crystal & symmetry & theory & P-site bond length averaged over the 2 nearest neighbours [angstrom] \\
\hline
C10H4P2S2 & P2_1/c & r²SCAN+D3(BJ) & 1.798 \\